Calculated properties

Ti9InGa2 (#123) by r2SCAN -> formation energy per atom -0.28 eV per atom
(1 0 1) CaAl2O4 surface (#11), AlO-terminated, with AlO3 beneath, from the bulk band edges by HSE06 -> surface ionization potential 6.68 eV
CuMoO3F2 (#11) by r²SCAN+U -> electron occupation of the 3d subshell per copper atom 9.1, copper 3d band centre (filled states only, valence band top at zero) -2.83 eV, electron occupation of the 4d subshell per molybdenum atom 3.2, molybdenum 4d band centre (filled states only, valence band top at zero) -4.01 eV, electron occupation of the 2p subshell per oxygen atom 4.7, oxygen 2p band centre (filled states only, valence band top at zero) -2.30 eV
(1 1 0) CaSnO2S surface (#99), terminated by half a plane of O, with CaSnS beneath by r2SCAN -> surface energy σ 1.16 J/m2